Calculated properties

r2SCAN+rVV10 gives C2/m TiO(001) on F-43m BeSe(110) (remark: this method failed a lab check: work of separation) a W_sep of 1.19 J m-2.

r2SCAN+rVV10 predicts that a film of InTe (111) on Pd4S (001) has a W_sep of 2.62 J m-2, a minimum interfacial distance of 2.59 Å and a contact potential difference of -0.63 eV.

r2SCAN+rVV10 predicts that a film of ZrRu (110) on ZrOS (110) (remark: this method failed a lab check: work of separation) has a W_sep of 2.32 J m-2.

r2SCAN+rVV10 gives a film of CoGa (111) on La2Si2O7 (001), fit 2 (remark: this method failed a lab check: work of separation) a W_sep of 1.32 J m-2.

r2SCAN+rVV10 gives a film of PrHg (110) on RbTbSe2 (10-14) (remark: this method failed a lab check: work of separation) a W_sep of 0.73 J m-2.

r2SCAN+rVV10 gives a film of Si (110) on HfS2 (0001) a W_sep of 0.36 J m-2, a minimum interfacial distance of 2.22 Å and an interface dipole of -0.47 eV.

r2SCAN+rVV10 predicts that Ga(010) on Ti-ended Ti2SC(0001) (211 MAX structure) has a W_sep of 3.57 J m-2, an adhesion work (no more than twice the surface energy of the metal) of 2.64 J m-2, a wetting angle of 0 deg and an interface spacing of 2.08 Å.

r2SCAN+rVV10 gives P-3m1 SrMg2Sb2(0001) on P42/mnm SnO2(100) a W_sep of 1.10 J m-2, a minimum interfacial distance of 1.95 Å and an interface dipole of -2.03 eV.

r2SCAN+rVV10 gives a film of CaSO4 (100) on tetragonal HfO2 (101) a W_sep of 1.10 J m-2, a minimum interfacial distance of 2.13 Å and an interface dipole of -0.0145 eV.

r2SCAN+rVV10 gives a film of CdZnTe2 (100) [zincblende (110)] on cubic GaN (110) a W_sep of 0.99 J m-2, a minimum interfacial distance of 2.02 Å and an interface dipole of 0.06 eV.

r2SCAN+rVV10 gives a film of PdTe2 (0001) on Ba2BiSbO6 (0001) (remark: this method failed a lab check: work of separation) a W_sep of 0.342 J m-2.

r2SCAN+rVV10 gives a film of TbHg (110) on hexagonal NbN (10-10) a W_sep of 2.44 J m-2, a minimum interfacial distance of 2.24 Å and a contact potential difference of -1.86 eV.

r2SCAN+rVV10 predicts that a film of InN (10-10) on AlP (100) has a W_sep of 2.18 J m-2, a minimum interfacial distance of 1.83 Å and an interface dipole of -0.753 eV.

r2SCAN+rVV10 predicts that the Mg (0001)/Ta2Si (101) (CuAl2 type) interface has a W_sep of 2.38 J m-2, an adhesion work (no more than twice the surface energy of the metal) of 1.33 J m-2, a wetting angle of 0 deg and an interface spacing of 2.08 Å.

r2SCAN+rVV10 predicts that a film of MgTe (10-10) on Ag2BaSnSe4 (001) has a W_sep of 0.477 J m-2, a minimum interfacial distance of 2.65 Å and an interface dipole of 0.570 eV.

r2SCAN+rVV10 gives a film of BeS (110) on BaSnO3 (110) a W_sep of 1.38 J m-2, a minimum interfacial distance of 1.54 Å and an interface dipole of 1.30 eV.

r2SCAN+rVV10 predicts that a film of Si3Ge (210) [diamond structure (310)] on MnO2 (100) has a W_sep of 2.55 J m-2, a minimum interfacial distance of 1.63 Å and an interface dipole of -2.00 eV.

r2SCAN+rVV10 gives a film of HgF2 (111) on RbCl (100) a W_sep of 0.44 J m-2, a minimum interfacial distance of 2.70 Å and an interface dipole of 1.46 eV.

r2SCAN+rVV10 gives a film of LaRh2 (100) on Gd2BiO2 (001) a W_sep of 2.65 J m-2, a minimum interfacial distance of 2.70 Å and a contact potential difference of -1.71 eV.

r2SCAN+rVV10 gives a film of AlF3 (0001) on Na3Sb (0001) a W_sep of 0.99 J m-2, a minimum interfacial distance of 2.07 Å and an interface dipole of 2.68 eV.

r2SCAN+rVV10 gives a film of Rb2Se (111) on cubic ZrO2 (111), fit 2 a W_sep of 0.214 J m-2, a minimum interfacial distance of 2.98 Å and an interface dipole of -0.565 eV.

r2SCAN+rVV10 gives a film of SrGeTeO6 (0001) on hexagonal BN (0001) a W_sep of 0.348 J m-2, a minimum interfacial distance of 2.98 Å and an interface dipole of -0.134 eV.

r2SCAN+rVV10 gives Pm-3n Nb3Ge(110) on F-43m InAs(110) (remark: this method failed a lab check: work of separation) a W_sep of 2.94 J m-2.

r2SCAN+rVV10 predicts that I4/mmm TiH2(101) on F-43m BeS(110) (remark: this method failed a lab check: work of separation) has a W_sep of 0.439 J m-2.

r2SCAN+rVV10 gives a film of SrTiO3 (100) on CuScO2 (11-20) a W_sep of 1.64 J m-2, a minimum interfacial distance of 1.93 Å and an interface dipole of 0.829 eV.

r2SCAN+rVV10 predicts that a film of MoSi2 (101) on MoSe2 (0001), fit 2 (remark: this method failed a lab check: work of separation) has a W_sep of 0.358 J m-2.

r2SCAN+rVV10 gives a film of Ra (110) on NaI (110) (remark: this method failed a lab check: work of separation) a W_sep of 0.36 J m-2.

r2SCAN+rVV10 predicts that a film of Ti5Si4 (100) on InGaO3 (10-10) (remark: this method failed a lab check: work of separation) has a W_sep of 2.59 J m-2.

r2SCAN+rVV10 predicts that a film of InGaP2 (100) [zincblende (110)] on RbTmS2 (10-14) has a W_sep of 0.64 J m-2, a minimum interfacial distance of 2.63 Å and an interface dipole of 1.57 eV.

r2SCAN+rVV10 predicts that the AgMg (110)/N-terminated Ta2N (11−21) (ε-Fe2N type) interface has a W_sep of 1.57 J m-2, an adhesion work (no more than twice the surface energy of the metal) of 1.57 J m-2, a wetting angle of 64 deg and an interface spacing of 1.75 Å.

r2SCAN+rVV10 gives a film of cubic ZnS (110) on SrTiO3 (110), fit 4 a W_sep of 0.546 J m-2, a minimum interfacial distance of 2.00 Å and an interface dipole of 1.11 eV.

r2SCAN+rVV10 predicts that a film of RuAl (100) on MgAg (100) has a W_sep of 3.39 J m-2, a minimum interfacial distance of 2.61 Å and a contact potential difference of 1.00 eV.